Compound & Symmetry & Method & Result \\
\hline
distrontium stannate (Sr$_{2}$SnO$_{4}$) & Cmce, no. 64 & r²SCAN shifted to the HSE06 gap & long-wavelength limit of the optical refractive index n$_{∞}$ 1.86; ε$_{∞}$ 3.44; RI at 589 nm 1.89; birefringence in the long-wavelength limit 0.032; birefringence at a wavelength of 589 nm 0.034; Abbe number V$_{d}$ 41 \\
Tl3CePu2S6 & C2/m & r²SCAN+rVV10 shifted to the HSE06 gap & long-wavelength limit of the optical refractive index n$_{∞}$ 2.43; ε$_{∞}$ 5.92; RI at 589 nm 2.57; birefringence in the long-wavelength limit 0.095; birefringence at a wavelength of 589 nm 0.176; photon energy at which the direct absorption coefficient reaches 1 μm⁻¹ 2.35 eV \\
NaLi2TlBr6 & R3 & r²SCAN+rVV10 shifted to the HSE06 gap & long-wavelength limit of the optical refractive index n$_{∞}$ 2.02; ε$_{∞}$ 4.10; RI at 589 nm 2.18; birefringence in the long-wavelength limit 0.017; birefringence at a wavelength of 589 nm 0.020; photon energy at which the direct absorption coefficient reaches 1 μm⁻¹ 2.63 eV \\
BiAlO3 & C2/c & r²SCAN shifted to the HSE06 gap + SOC & long-wavelength limit of the optical refractive index n$_{∞}$ 2.40; ε$_{∞}$ 5.76; RI at 589 nm 2.52; birefringence in the long-wavelength limit 0.051; birefringence at a wavelength of 589 nm 0.069; Abbe number V$_{d}$ 15 \\
C$_{6}$H$_{5}$ClN$_{2}$O & P2$_{1}$/c, no. 14 & r²SCAN+rVV10 shifted to the HSE06 gap & long-wavelength limit of the optical refractive index n$_{∞}$ 1.77; ε$_{∞}$ 3.12; RI at 589 nm 1.81; birefringence in the long-wavelength limit 0.285; birefringence at a wavelength of 589 nm 0.314; Abbe number V$_{d}$ 27 \\
Bi$_{6}$NpO$_{12}$ & R-3, no. 148 & r²SCAN shifted to the HSE06 gap & long-wavelength limit of the optical refractive index n$_{∞}$ 2.31; ε$_{∞}$ 5.35; RI at 589 nm 2.41; birefringence in the long-wavelength limit 0.043; birefringence at a wavelength of 589 nm 0.051; Abbe number V$_{d}$ 18 \\
CdHgTe$_{2}$ & Pmn2$_{1}$, no. 31 & r²SCAN+rVV10 shifted to the HSE06 gap & long-wavelength limit of the optical refractive index n$_{∞}$ 3.02; ε$_{∞}$ 9.15; RI at 589 nm 3.21; birefringence in the long-wavelength limit 0.036; birefringence at a wavelength of 589 nm 0.029; photon energy at which the direct absorption coefficient reaches 1 μm⁻¹ 0.79 eV \\
CuLaO$_{2}$ & P6$_{3}$/mmc, no. 194 & r²SCAN shifted to the HSE06 gap & long-wavelength limit of the optical refractive index n$_{∞}$ 2.03; ε$_{∞}$ 4.14; RI at 589 nm 2.11; birefringence in the long-wavelength limit 0.118; birefringence at a wavelength of 589 nm 0.150; Abbe number V$_{d}$ 17 \\
LiH$_{2}$C$_{5}$O$_{4}$ & P-1, no. 2 & r²SCAN shifted to the HSE06 gap & long-wavelength limit of the optical refractive index n$_{∞}$ 1.72; ε$_{∞}$ 2.98; RI at 589 nm 1.77; birefringence in the long-wavelength limit 0.394; birefringence at a wavelength of 589 nm 0.451; Abbe number V$_{d}$ 19 \\
Bi$_{2}$Na$_{3}$Se$_{6}$Y & C2/m, no. 12 & r²SCAN shifted to the HSE06 gap + SOC & long-wavelength limit of the optical refractive index n$_{∞}$ 2.98; ε$_{∞}$ 8.90; RI at 589 nm 4.10; birefringence in the long-wavelength limit 0.295; birefringence at a wavelength of 589 nm 0.923; photon energy at which the direct absorption coefficient reaches 1 μm⁻¹ 2.03 eV \\
Br$_{3}$CaClCs$_{2}$ & Immm, no. 71 & r²SCAN+rVV10 shifted to the HSE06 gap & long-wavelength limit of the optical refractive index n$_{∞}$ 1.67; ε$_{∞}$ 2.80; RI at 589 nm 1.70; birefringence in the long-wavelength limit 0.016; birefringence at a wavelength of 589 nm 0.017; Abbe number V$_{d}$ 38 \\
BiF$_{6}$HgNa & P3, no. 143 & r²SCAN shifted to the HSE06 gap & long-wavelength limit of the optical refractive index n$_{∞}$ 1.74; ε$_{∞}$ 3.02; RI at 589 nm 1.77; birefringence in the long-wavelength limit 0.007; birefringence at a wavelength of 589 nm 0.006; Abbe number V$_{d}$ 40 \\
Br$_{6}$Ge$_{2}$V & C2/m, no. 12 & r²SCAN+U+rVV10 shifted to the HSE06 gap & long-wavelength limit of the optical refractive index n$_{∞}$ 2.27; ε$_{∞}$ 5.17; RI at 589 nm 2.40; birefringence in the long-wavelength limit 0.099; birefringence at a wavelength of 589 nm 0.119; photon energy at which the direct absorption coefficient reaches 1 μm⁻¹ 3.25 eV \\
CuLu$_{2}$RbSSe$_{3}$ & Cmcm, no. 63 & r²SCAN shifted to the HSE06 gap & long-wavelength limit of the optical refractive index n$_{∞}$ 2.48; ε$_{∞}$ 6.15; RI at 589 nm 2.67; birefringence in the long-wavelength limit 0.091; birefringence at a wavelength of 589 nm 0.125; photon energy at which the direct absorption coefficient reaches 1 μm⁻¹ 2.33 eV \\
KNaWS4 & P21/m & r²SCAN+rVV10 shifted to the HSE06 gap & long-wavelength limit of the optical refractive index n$_{∞}$ 2.27; ε$_{∞}$ 5.13; RI at 589 nm 2.47; birefringence in the long-wavelength limit 0.032; birefringence at a wavelength of 589 nm 0.068; photon energy at which the direct absorption coefficient reaches 1 μm⁻¹ 2.85 eV \\
LiZnAlF6 & P-31c & r²SCAN shifted to the HSE06 gap & long-wavelength limit of the optical refractive index n$_{∞}$ 1.41; ε$_{∞}$ 2.00; RI at 589 nm 1.42; birefringence in the long-wavelength limit 0.023; birefringence at a wavelength of 589 nm 0.023; Abbe number V$_{d}$ 120 \\
O$_{2}$Sb$_{2}$Se$_{3}$Sr$_{2}$ & C2/m, no. 12 & r²SCAN shifted to the HSE06 gap & long-wavelength limit of the optical refractive index n$_{∞}$ 3.20; ε$_{∞}$ 10.2; RI at 589 nm 4.66; birefringence in the long-wavelength limit 1.356; birefringence at a wavelength of 589 nm 3.529; photon energy at which the direct absorption coefficient reaches 1 μm⁻¹ 1.28 eV \\
rhombohedral copper(I) ferrite & - & r²SCAN+U shifted to the HSE06 gap & long-wavelength limit of the optical refractive index n$_{∞}$ 2.58; ε$_{∞}$ 6.67; RI at 589 nm 3.52; birefringence in the long-wavelength limit 0.110; birefringence at a wavelength of 589 nm 0.871; photon energy at which the direct absorption coefficient reaches 1 μm⁻¹ 1.89 eV \\
Br$_{4}$Cl$_{3}$Rb$_{3}$Sn$_{2}$ & Imm2, no. 44 & r²SCAN+rVV10 shifted to the HSE06 gap & long-wavelength limit of the optical refractive index n$_{∞}$ 2.00; ε$_{∞}$ 4.00; RI at 589 nm 2.28; birefringence in the long-wavelength limit 0.077; birefringence at a wavelength of 589 nm 0.320; photon energy at which the direct absorption coefficient reaches 1 μm⁻¹ 2.20 eV \\
Ba$_{2}$MoN$_{5}$Nb & Cmc2$_{1}$, no. 36 & r²SCAN shifted to the HSE06 gap & long-wavelength limit of the optical refractive index n$_{∞}$ 2.60; ε$_{∞}$ 6.78; RI at 589 nm 2.80; birefringence in the long-wavelength limit 0.315; birefringence at a wavelength of 589 nm 0.448; photon energy at which the direct absorption coefficient reaches 1 μm⁻¹ 2.72 eV \\
F$_{6}$SrTe & C2/m, no. 12 & r²SCAN shifted to the HSE06 gap & long-wavelength limit of the optical refractive index n$_{∞}$ 1.66; ε$_{∞}$ 2.75; RI at 589 nm 1.69; birefringence in the long-wavelength limit 0.051; birefringence at a wavelength of 589 nm 0.046; Abbe number V$_{d}$ 28 \\
O$_{3}$RhSc & Cmcm, no. 63 & r²SCAN shifted to the HSE06 gap & long-wavelength limit of the optical refractive index n$_{∞}$ 2.52; ε$_{∞}$ 6.37; RI at 589 nm 2.64; birefringence in the long-wavelength limit 0.102; birefringence at a wavelength of 589 nm 0.110; Abbe number V$_{d}$ 17 \\
BaCu$_{2}$S$_{4}$Si & I222, no. 23 & r²SCAN shifted to the HSE06 gap & long-wavelength limit of the optical refractive index n$_{∞}$ 2.32; ε$_{∞}$ 5.39; RI at 589 nm 2.45; birefringence in the long-wavelength limit 0.051; birefringence at a wavelength of 589 nm 0.055; photon energy at which the direct absorption coefficient reaches 1 μm⁻¹ 2.94 eV \\
francium nickel iodide (FrNiI$_{3}$) & P6$_{3}$/mmc, no. 194 & r²SCAN+U+rVV10 shifted to the HSE06 gap & long-wavelength limit of the optical refractive index n$_{∞}$ 2.09; ε$_{∞}$ 4.38; RI at 589 nm 2.21; birefringence in the long-wavelength limit 0.027; birefringence at a wavelength of 589 nm 0.031; photon energy at which the direct absorption coefficient reaches 1 μm⁻¹ 2.88 eV \\
Li2CoSn3O8 & R-3m & r²SCAN+U shifted to the HSE06 gap & long-wavelength limit of the optical refractive index n$_{∞}$ 1.86; ε$_{∞}$ 3.46; RI at 589 nm 1.90; birefringence in the long-wavelength limit 0.022; birefringence at a wavelength of 589 nm 0.020; Abbe number V$_{d}$ 34 \\
C$_{5}$H$_{11}$Cl$_{2}$O$_{3}$V & P-1, no. 2 & r²SCAN+rVV10 shifted to the HSE06 gap & long-wavelength limit of the optical refractive index n$_{∞}$ 1.77; ε$_{∞}$ 3.14; RI at 589 nm 1.82; birefringence in the long-wavelength limit 0.101; birefringence at a wavelength of 589 nm 0.125; Abbe number V$_{d}$ 20 \\
La$_{2}$O$_{4}$ & Amm2, no. 38 & r²SCAN shifted to the HSE06 gap & long-wavelength limit of the optical refractive index n$_{∞}$ 1.96; ε$_{∞}$ 3.85; RI at 589 nm 2.00; birefringence in the long-wavelength limit 0.107; birefringence at a wavelength of 589 nm 0.112; Abbe number V$_{d}$ 41 \\
LiMnCr2F8 & Cmm2 & r²SCAN+U shifted to the HSE06 gap & long-wavelength limit of the optical refractive index n$_{∞}$ 1.55; ε$_{∞}$ 2.40; RI at 589 nm 1.59; birefringence in the long-wavelength limit 0.097; birefringence at a wavelength of 589 nm 0.164; Abbe number V$_{d}$ 10 \\
TlLaCu2F8 & I422 & r²SCAN shifted to the HSE06 gap & long-wavelength limit of the optical refractive index n$_{∞}$ 1.61; ε$_{∞}$ 2.59; RI at 589 nm 1.63; birefringence in the long-wavelength limit 0.020; birefringence at a wavelength of 589 nm 0.023; Abbe number V$_{d}$ 44 \\
C$_{10}$H$_{14}$Cl$_{2}$F$_{5}$N$_{3}$Ti & C2/c, no. 15 & r²SCAN+rVV10 shifted to the HSE06 gap & long-wavelength limit of the optical refractive index n$_{∞}$ 1.73; ε$_{∞}$ 3.00; RI at 589 nm 1.78; birefringence in the long-wavelength limit 0.341; birefringence at a wavelength of 589 nm 0.414; Abbe number V$_{d}$ 18 \\
CdCl$_{8}$In$_{3}$Na$_{3}$ & R-3m, no. 166 & r²SCAN+rVV10 shifted to the HSE06 gap & long-wavelength limit of the optical refractive index n$_{∞}$ 1.91; ε$_{∞}$ 3.67; RI at 589 nm 1.99; birefringence in the long-wavelength limit 0.033; birefringence at a wavelength of 589 nm 0.015; Abbe number V$_{d}$ 15 \\
Sn3B3O7F & Pna21 & r²SCAN shifted to the HSE06 gap & long-wavelength limit of the optical refractive index n$_{∞}$ 1.83; ε$_{∞}$ 3.36; RI at 589 nm 1.89; birefringence in the long-wavelength limit 0.045; birefringence at a wavelength of 589 nm 0.049; Abbe number V$_{d}$ 21 \\